DFT results

At the rev-vdW-DF2 level, cubic sodium thioantimonate shows a cell volume (Z = 2) of 368.0 Å³. According to MACE-MPA-0+D3(BJ) (machine-learned potential), Sc3SbSe2Te4 [Pm] has a unit cell volume (10 atoms) of 273.5 Å³. According to DFT-PBEsol, BaPbSn2O6 [P4/mmm] has a cell volume (10 atoms) of 138.4 Å³ and a volume per atom of 13.84 Å³. At the DFT-PBEsol level, Hf2Nb4C3 [No. 12] shows a volume of the conventional unit cell (18 atoms) of 259.6 Å³.